Simulation summary

[r2SCAN+rVV10] C12H22N2O2S2 in P-1: highest phonon frequency = 3147 cm-1, mean phonon frequency = 1244 cm-1, Debye temperature of the mean phonon frequency = 2386 K, widest phonon gap = 1320 cm-1, zero point energy = 231.3 meV/atom, isochoric specific heat at 298 K = 1.15 J/(g K)
[DFT (r2SCAN)] Ga2Ti2O7 in P21/c: highest phonon frequency = 1018 cm-1, highest longitudinal phonon frequency at gamma = 1018 cm-1, mean phonon frequency = 392 cm-1, Debye temperature of the mean phonon frequency = 753 K, widest phonon gap = 0 cm-1, zero point energy = 73.0 meV/atom